First-principles data

When cesium calcium cadmium fluoride (Cs₃CaCd₂F₉) in #164 is calculated with r2SCAN, the closest Cd–F contact distance is 2.24 Å, the closest Ca–F contact distance is 2.25 Å and the closest Cs–F contact distance is 3.15 Å.
We ran r2SCAN on Ca2P2S6 in P21/c and found that its closest P–S contact distance is 2.02 Å and its closest Ca–S contact distance is 2.88 Å.